Task: estimate the r2SCAN+rVV10 result for C9H12N4S [P-1].
Answer: S-site V_zz 21.3 ×10²¹ V/m², electric field gradient asymmetry η at the sulfur nucleus 0.77, magnitude of C_Q(S) 35.8 MHz and highest S NQR frequency 19.6 MHz

Task: estimate the r2SCAN result for Ca2IrPt3Al4 [P-4m2].
Answer: Ca-site V_zz 0.76 ×10²¹ V/m², electric field gradient asymmetry η at the calcium nucleus 0.57, magnitude of C_Q(Ca) 0.748 MHz and highest Ca NQR frequency 0.155 MHz

Q: What does r2SCAN+rVV10 give for Ac3N2Cl3 [Cmcm]?
A: The N-site V_zz is 0.94 ×10²¹ V/m², the electric field gradient asymmetry η at the nitrogen nucleus is 0.62, the magnitude of C_Q(N) is 0.463 MHz and the highest N NQR frequency is 0.419 MHz.

Task: estimate the r2SCAN+U result for PdNiBi2O6 [P2_1/c].
Answer: Bi-site V_zz 9.87 ×10²¹ V/m², electric field gradient asymmetry η at the bismuth nucleus 0.55, magnitude of C_Q(Bi) 101 MHz, highest Bi NQR frequency 16.4 MHz, Ni-site V_zz -1.31 ×10²¹ V/m² and electric field gradient asymmetry η at the nickel nucleus 0.81

Task: estimate the r2SCAN result for Y3In3Al2 [Cmcm].
Answer: Al-site V_zz 1.16 ×10²¹ V/m², electric field gradient asymmetry η at the aluminum nucleus 0.14, magnitude of C_Q(Al) 4.11 MHz and highest Al NQR frequency 1.23 MHz

Task: estimate the r2SCAN result for YRbSiO4 [P2_1/m].
Answer: Si-site V_zz -2.19 ×10²¹ V/m² and electric field gradient asymmetry η at the silicon nucleus 0.45

Task: estimate the r2SCAN result for Ga2MnV [P4/mmm].
Answer: V-site V_zz -0.32 ×10²¹ V/m², electric field gradient asymmetry η at the vanadium nucleus 0.00, magnitude of C_Q(V) 0.407 MHz, highest V NQR frequency 0.087 MHz, Mn-site V_zz 2.56 ×10²¹ V/m² and electric field gradient asymmetry η at the manganese nucleus 0.00

Q: What does r2SCAN give for Zr5SnSb3 [P63/mcm]?
A: The Sn-site V_zz is 17.6 ×10²¹ V/m², the electric field gradient asymmetry η at the tin nucleus is 0.00, the Sb-site V_zz is 2.04 ×10²¹ V/m², the electric field gradient asymmetry η at the antimony nucleus is 0.12, the magnitude of C_Q(Sb) is 26.8 MHz and the highest Sb NQR frequency is 8.00 MHz.

Q: What does r2SCAN+rVV10 give for MgSe2O6F2 [P-3]?
A: The Mg-site V_zz is -0.039 ×10²¹ V/m², the electric field gradient asymmetry η at the magnesium nucleus is 0.00, the magnitude of C_Q(Mg) is 0.187 MHz, the highest Mg NQR frequency is 0.056 MHz, the Se-site V_zz is 16.0 ×10²¹ V/m² and the electric field gradient asymmetry η at the selenium nucleus is 0.00.

Task: estimate the r2SCAN result for PdO2 [P4_2/mnm].
Answer: O-site V_zz -19.3 ×10²¹ V/m², electric field gradient asymmetry η at the oxygen nucleus 0.12, magnitude of C_Q(O) 11.9 MHz and highest O NQR frequency 3.57 MHz

Q: What does r2SCAN give for Ag2Pd9Mo [P4/mmm]?
A: The Mo-site V_zz is 1.11 ×10²¹ V/m², the electric field gradient asymmetry η at the molybdenum nucleus is 0.00, the magnitude of C_Q(Mo) is 0.590 MHz, the highest Mo NQR frequency is 0.177 MHz, the Ag-site V_zz is 1.23 ×10²¹ V/m² and the electric field gradient asymmetry η at the silver nucleus is 0.00.

Q: What does r2SCAN+rVV10 give for NaHI2 [Pnma]?
A: The Na-site V_zz is 0.20 ×10²¹ V/m², the electric field gradient asymmetry η at the sodium nucleus is 0.10, the magnitude of C_Q(Na) is 0.505 MHz, the highest Na NQR frequency is 0.253 MHz, the H-site V_zz is 0.49 ×10²¹ V/m² and the electric field gradient asymmetry η at the hydrogen nucleus is 0.02.

Task: estimate the r2SCAN result for Ca2Au7Al12 [P-3].
Answer: Ca-site V_zz -1.67 ×10²¹ V/m², electric field gradient asymmetry η at the calcium nucleus 0.00, magnitude of C_Q(Ca) 1.65 MHz and highest Ca NQR frequency 0.353 MHz

Q: What does r2SCAN give for Ac3CeK3O8 [R-3m]?
A: The K-site V_zz is -1.88 ×10²¹ V/m², the electric field gradient asymmetry η at the potassium nucleus is 0.37, the magnitude of C_Q(K) is 2.74 MHz, the highest K NQR frequency is 1.40 MHz, the Ce-site V_zz is 23.3 ×10²¹ V/m² and the electric field gradient asymmetry η at the cerium nucleus is 0.00.

Q: What does r2SCAN give for AgCuCa [P2_1/c]?
A: The Ca-site V_zz is -1.35 ×10²¹ V/m², the electric field gradient asymmetry η at the calcium nucleus is 0.53, the magnitude of C_Q(Ca) is 1.33 MHz, the highest Ca NQR frequency is 0.277 MHz, the Cu-site V_zz is 3.65 ×10²¹ V/m² and the electric field gradient asymmetry η at the copper nucleus is 0.83.

Task: estimate the r2SCAN result for Ga2Cu2CaSr [P-3m1].
Answer: Sr-site V_zz -4.12 ×10²¹ V/m², electric field gradient asymmetry η at the strontium nucleus 0.00, magnitude of C_Q(Sr) 30.4 MHz, highest Sr NQR frequency 5.07 MHz, Ca-site V_zz -0.07 ×10²¹ V/m² and electric field gradient asymmetry η at the calcium nucleus 0.00